First-principles data

Within r²SCAN, rhombohedral Mg2PbZn2Te5 [#160] is found to have a unit-cell volume (hexagonal axes) of 1014 Å³, a number of formula units Z of 3 and a volume per atom of 33.78 Å³.

Within PET-OMat-S (machine-learned potential), trigonal BiGaPAs [#156] is found to have a unit-cell volume (Z = 1) of 114.3 Å³.

Within r²SCAN, orthorhombic Ca4N2S [#63] is found to have a unit-cell volume of 529.8 Å³ and a number of formula units Z of 4.

Ti2AgB2 [Cmmm] was studied in GGA-PBEsol, where its unit-cell volume (Z = 2) equals 116.1 Å³.

Within r2SCAN+D3(BJ)-ATM, In4Se3S3 [Cm] is found to have a unit-cell volume of 494.7 Å³, a number of formula units Z of 2 and a volume per atom of 24.74 Å³.

orthorhombic Ge11Ir5O32 [#25] was studied in r²SCAN, where its unit-cell volume (Z = 1) equals 469.9 Å³ and its volume per atom equals 9.790 Å³.

tetragonal V2O5 [#85] was studied in r2SCAN+U+rVV10, where its unit-cell volume (14 atoms) equals 168.8 Å³.

rhombohedral FeCl3 [#167] was studied in r2SCAN+U, where its unit-cell volume (hexagonal axes, Z = 6) equals 521.0 Å³.

HfTi2NbO8 [C222] was studied in GGA-PBE, where its unit-cell volume equals 306.8 Å³ and its number of atoms in the cell equals 24.

Within GGA-PBEsol, rhombohedral CoAg [#166] is found to have a unit-cell volume (hexagonal axes, Z = 3) of 82.26 Å³.

monoclinic ZnGe3O7 [#5] was studied in MACE-MPA-0+D3(BJ) (machine-learned potential), where its unit-cell volume equals 249.9 Å³ and its number of atoms in the cell equals 22.

tetragonal SrMgO2 [#141] was studied in SOGGA11, where its unit-cell volume (Z = 4) equals 226.0 Å³ and its volume per atom equals 14.13 Å³.

Ce5Zr3O16 [C222] was studied in r²SCAN, where its unit-cell volume (48 atoms) equals 613.0 Å³.

rhombohedral La2GeCl2 [#166] was studied in r2SCAN+rVV10, where its unit-cell volume (hexagonal axes, Z = 3) equals 459.0 Å³ and its volume per atom equals 30.60 Å³.

Within r²SCAN, triclinic Zn19Si9O36(SO4) [#1] is found to have a unit-cell volume of 794.9 Å³ and a number of formula units Z of 1.

Within r²SCAN, tetragonal Zr4NbN4 [#87] is found to have a unit-cell volume (18 atoms) of 234.2 Å³.

orthorhombic K2NaSr2GaAs2Te2 [#72] was studied in r²SCAN, where its unit-cell volume equals 1293 Å³ and its number of atoms in the cell equals 40.

hexagonal MoGe2 [#180] was studied in r²SCAN, where its unit-cell volume (9 atoms) equals 135.3 Å³.

Within rVV10, rhombohedral TaMn3S8 [#166] is found to have a unit-cell volume (hexagonal axes) of 686.5 Å³ and a number of atoms in the cell of 36.

Within r²SCAN, LiCuAl2S4 [I-4] is found to have a unit-cell volume of 303.0 Å³, a number of formula units Z of 2 and a volume per atom of 18.94 Å³.

Within LDA, CsTlLi2Br4 [I-42m] (remark: doubtful) is found to have a unit-cell volume (16 atoms) of 471.4 Å³.

Within PET-OMat-S (machine-learned potential), Pt2B [Fm-3m] is found to have a unit-cell volume (Z = 4) of 157.5 Å³.

tetragonal Mg4RhNi [#123] was studied in r2SCAN-L, where its unit-cell volume equals 99.23 Å³ and its number of formula units Z equals 1.

Y2InN [Cmcm] was studied in PET-OMat-S (machine-learned potential), where its unit-cell volume equals 330.5 Å³ and its number of formula units Z equals 4.

Within r²SCAN, Ca2OS [Pmmn] is found to have a unit-cell volume (Z = 2) of 154.2 Å³.

Within LDA, monoclinic InAl3P2Sb2 [#5] is found to have a unit-cell volume of 398.8 Å³ and a number of atoms in the cell of 16.

hexagonal WReSe4 [#187] was studied in PBE+D3(BJ), where its unit-cell volume (Z = 1) equals 116.9 Å³.

MoHfCN [R3m] was studied in GGA-PBEsol, where its unit-cell volume (hexagonal axes) equals 130.4 Å³ and its number of atoms in the cell equals 12.

Within MACE-MPA-0 (machine-learned potential), cubic ScPb2TaSe6 [#225] is found to have a unit-cell volume of 1073 Å³, a number of formula units Z of 4 and a volume per atom of 26.83 Å³.

CdSc2Zr [P4/mmm] was studied in SevenNet-l3i5 (machine-learned potential), where its unit-cell volume equals 93.80 Å³ and its number of atoms in the cell equals 4.

tetragonal Mg4Ag4Bi3Sb [#107] was studied in HSE, where its unit-cell volume equals 560.2 Å³ and its number of atoms in the cell equals 24.

monoclinic Y16Pt7Ge8 [#6] was studied in r²SCAN, where its unit-cell volume (31 atoms) equals 730.1 Å³.